Formula, Symmetry, Functional, Remark, Result
AlSb, -, PET-OMAD-S (machine-learned potential), -, unit cell volume 233.2 Å³; number of atoms in the cell 8
MoW2O9, P-3m1, PBEsol, -, conventional cell volume (12 atoms) 164.9 Å³
tetragonal BAlP2, P-4m2, r2SCAN, -, unit-cell volume 63.55 Å³; number of atoms in the cell 4
monoclinic Ti2SrBaO6, Cm, rigid-ion Morse (force field), doubtful, unit-cell volume (20 atoms) 248.9 Å³; volume per atom 12.45 Å³
trigonal Ge5C, P3m1, r2SCAN, -, unit cell volume 115.3 Å³; number of atoms in the cell 6
cubic NpTe, Fm-3m, OFR2, -, cell volume (Z = 4) 234.5 Å³
Li2AuBi, F-43m, PET-OMat-S (machine-learned potential), -, unit cell volume (16 atoms) 316.4 Å³
NaCuCl2, R-3m, LDA, -, unit cell volume (hexagonal axes) 209.3 Å³; number of atoms in the cell 12
trigonal Ge3Si, P3m1, PBE, -, cell volume V 274.4 Å³; number of atoms in the cell 12
tetragonal ZnAu2Cu, P4/mmm, PBEsol, -, cell volume 58.97 Å³; number of atoms in the cell 4
antifluorite K2Te, -, BLYP, -, unit cell volume (12 atoms) 583.4 Å³; volume per atom 48.62 Å³
cubic Co2FeW3C, Fd-3m, PBE, -, unit cell volume 1363 Å³; number of formula units Z 16
MoGaO3, P21/m, HSE06, not the ground state, unit cell volume (10 atoms) 127.3 Å³
Ir2AgCu4, R3m, r2SCAN, -, cell volume V (hexagonal axes) 279.4 Å³; number of atoms in the cell 21
orthorhombic Mg2O5S, Pnma, r2SCAN+U+rVV10, -, unit cell volume (Z = 4) 354.9 Å³
tetragonal BiSnPd2La, P4/nmm, r2SCAN, -, conventional cell volume (10 atoms) 236.1 Å³
tetragonal CuTbAsO, P4/nmm, HSE06, -, unit-cell volume 132.0 Å³; number of atoms in the cell 8
orthorhombic Hg4S2SeTe, Amm2, PBEsol, -, conventional cell volume (16 atoms) 457.0 Å³
tetragonal Ti3TaP2, I4mm, MS-PBEl, -, cell volume V 177.8 Å³; number of formula units Z 2
trigonal Zn2Cu2MgSr, P-3m1, r2SCAN, -, unit cell volume 116.4 Å³; number of atoms in the cell 6; volume per atom 19.41 Å³
wurtzite GaAs, P63mc, GFN1-xTB (tight binding), -, unit cell volume 96.26 Å³; number of formula units Z 2
Pd8In2Sn, Immm, r2SCAN, -, volume of the unit cell (22 atoms) 372.5 Å³
trigonal Al7In2, P-31m, SevenNet-0 (machine-learned potential), -, cell volume V 171.3 Å³; number of formula units Z 1; volume per atom 19.04 Å³
In2GeSiO7, Cm, PBEsol, -, unit cell volume 274.6 Å³; number of atoms in the cell 22
tetragonal CdYKN2, P-4m2, MACE-MPA-0 (machine-learned potential), -, volume of the unit cell 117.0 Å³; number of formula units Z 1; volume per atom 23.40 Å³
monoclinic GaMgGeAs3, Cc, r2SCAN+rVV10, -, unit cell volume 572.4 Å³; number of formula units Z 4; volume per atom 23.85 Å³
orthorhombic ZnCu2Rb2SeS2, Pnma, r2SCAN+rVV10, -, volume of the conventional unit cell 891.8 Å³; number of formula units Z 4
orthorhombic Fe2SrOS2, Pmmn, r2SCAN, -, volume of the conventional unit cell 224.9 Å³; number of formula units Z 2
LaGaO2, P21/m, r2SCAN, -, volume of the unit cell 141.4 Å³; number of formula units Z 2
cubic BaF2, -, PET-MAD-S 1.6 (machine-learned potential), -, unit cell volume (Z = 4) 237.3 Å³
monoclinic InZnZr3, P21/m, r2SCAN, -, conventional cell volume 209.5 Å³; number of formula units Z 2
trigonal MgCu2K3Cl9, P-3m1, r2SCAN, -, volume of the conventional unit cell 346.9 Å³; number of atoms in the cell 15